Computed values

Calculations on wolframite-type FeVO4 (P2/c) with r2SCAN+U shifted to the HSE06 gap yield a refractive index at long wavelengths of 2.68, an electronic permittivity of 7.19, a refractive index at 589 nm of 2.94, a birefringence at long wavelengths of 0.307, a birefringence at 589 nm of 0.429 and a Abbe number of 7.3.

Calculations on F₈HgNa₂Tl (#2) with r2SCAN shifted to the HSE06 gap yield a refractive index at long wavelengths of 1.72, an electronic permittivity of 2.97, a refractive index at 589 nm of 1.86, a birefringence at long wavelengths of 0.320, a birefringence at 589 nm of 0.484 and an onset of direct absorption at 1 per μm of 2.27 eV.

Calculations on GdTbO2Se (P3m1) with r2SCAN shifted to the HSE06 gap yield a refractive index at long wavelengths of 2.25, an electronic permittivity of 5.08, a refractive index at 589 nm of 2.33, a birefringence at long wavelengths of 0.038, a birefringence at 589 nm of 0.040 and a Abbe number of 24.

With r2SCAN shifted to the HSE06 gap, we obtain for AcO₈Rb₃Ta₂ (#164) a refractive index at long wavelengths of 1.73, an electronic permittivity of 2.99, a refractive index at 589 nm of 1.75, a birefringence at long wavelengths of 0.051, a birefringence at 589 nm of 0.054 and a Abbe number of 45.